Calculated properties

Ni3 Ru2 Si5 (#65) / PBEsol / cell volume V: 232.2 Å³ / number of formula units Z: 2
Al1 Ba1 H1 Si1 (#156) / MACE-MPA-0 (machine-learned potential) / cell volume V: 83.41 Å³ / number of formula units Z: 1 / volume per atom: 20.85 Å³
Co4 Mn3 Pd1 (#115) / PBEsol (remark: doubtful: two programs disagree under PBEsol) / cell volume V (Z = 1): 90.95 Å³
Cs1 N1 O2 (#5) / PBEsol / cell volume V: 194.4 Å³ / number of atoms in the cell: 8 / volume per atom: 24.30 Å³
Ca4P2O (I4/mmm) / r2SCAN / cell volume V: 302.6 Å³ / number of atoms in the cell: 14
Ag1 Ca2 Cl1 O2 (#166) / r2SCAN / cell volume V (hexagonal axes, 18 atoms): 339.1 Å³ / volume per atom: 18.84 Å³
Bi1 Cs5 Sb2 Sr2 (#107) / PET-OMAD-S (machine-learned potential) / cell volume V (20 atoms): 946.5 Å³ / volume per atom: 47.32 Å³
NbMoCN (P3m1) / r2SCAN / cell volume V: 43.30 Å³ / number of formula units Z: 1
ordered LuAl0.25Ga0.75C (#8) / PBEsol / cell volume V (24 atoms): 353.1 Å³
Co13Ni10B6 (Fm-3m) / PBEsol / cell volume V (116 atoms): 1092 Å³ / volume per atom: 9.410 Å³
As2 Ba1 Ti1 (#129) / r2SCAN / cell volume V (Z = 2): 222.8 Å³
C1 Ga1 Nb1 Ti1 (#164) / r2SCAN / cell volume V: 112.3 Å³ / number of formula units Z: 2 / volume per atom: 14.04 Å³
GaSi2As (R3m) / r2SCAN+rVV10 / cell volume V (hexagonal axes, Z = 3): 254.8 Å³ / volume per atom: 21.23 Å³
Al1 As3 In4 Sb2 (#8) / PBE / cell volume V: 622.3 Å³ / number of formula units Z: 2
Al2 Ga1 In1 O6 (#6) / MACE-MPA-0 (machine-learned potential) / cell volume V: 222.3 Å³ / number of formula units Z: 2
Si1 Ta2 (#140) / LDA / cell volume V (Z = 4): 185.9 Å³
ordered AlTe0.25Se0.5S0.25 (#156) / PET-MAD-S 1.6+D3(BJ) (machine-learned potential) / cell volume V: 203.3 Å³ / number of atoms in the cell: 8
AgCuZnGeSe4 (I-4) / r2SCAN+rVV10 / cell volume V (16 atoms): 366.9 Å³
C1 Hf2 O2 Zr4 (#12) / SevenNet-0 (machine-learned potential) / cell volume V (18 atoms): 293.8 Å³
YAcCo4B4 (P4/mmm) / r2SCAN / cell volume V: 128.6 Å³ / number of atoms in the cell: 10
Sc3PbB (Pm-3m) / r2SCAN / cell volume V: 101.9 Å³ / number of formula units Z: 1
NiPtAl4 (P4/mmm) / BEEF-vdW / cell volume V (6 atoms): 99.07 Å³
A15 V3Ge (#223) / HSE12s / cell volume V (8 atoms): 104.4 Å³ / volume per atom: 13.04 Å³
awaruite (Ni3Fe) / PBEsol / cell volume V (Z = 1): 42.68 Å³ / volume per atom: 10.67 Å³